First-principles data

tetragonal MoIrCo6 (#123) was studied in PBEsol (remark: doubtful), where its spin polarisation of the electronic states near the Fermi level equals 6.17 %.